Computed values

formula & symmetry & theory & result \\
\hline
Ni$_{2}$SrAs$_{2}$ & P4/nmm, no. 129 & r2SCAN & nearest neighbours (Ni–As) 2.39 Å; nearest neighbours (Sr–Ni) 3.19 Å \\
HfRh$_{2}$Sr$_{4}$O$_{9}$ & P321, no. 150 & r2SCAN & nearest neighbours (Rh–O) 2.03 Å; nearest neighbours (Hf–O) 2.08 Å; nearest neighbours (Sr–O) 2.41 Å \\
LiK$_{3}$Rb$_{4}$Br$_{8}$ & R$\bar{3}$m, no. 166 & r²SCAN+rVV10 & nearest neighbours (Li–Br) 3.04 Å; nearest neighbours (K–Br) 3.23 Å; nearest neighbours (Rb–Br) 3.35 Å \\
CuSBr & P$\bar{3}$m1, no. 164 & r²SCAN+rVV10 & nearest neighbours (S–S) 2.00 Å; nearest neighbours (Cu–S) 2.41 Å; nearest neighbours (Cu–Br) 2.57 Å \\
NiCoSi$_{4}$ & R$\bar{3}$m, no. 166 & r2SCAN & nearest neighbours (Co–Si) 2.28 Å; nearest neighbours (Ni–Si) 2.32 Å \\
BiSnY$_{4}$Se$_{2}$ & P2/m, no. 10 & r²SCAN+rVV10 & nearest neighbours (Y–Se) 2.95 Å; nearest neighbours (Y–Sn) 3.01 Å; nearest neighbours (Y–Bi) 3.06 Å \\
ZrPu$_{3}$Ca$_{4}$N$_{8}$ & R$\bar{3}$m, no. 166 & r2SCAN & nearest neighbours (Zr–N) 2.30 Å; nearest neighbours (Pu–N) 2.34 Å; nearest neighbours (Ca–N) 2.53 Å \\
RbCsSe & Pnma, no. 62 & r²SCAN+rVV10 & nearest neighbours (Rb–Se) 3.37 Å; nearest neighbours (Cs–Se) 3.62 Å \\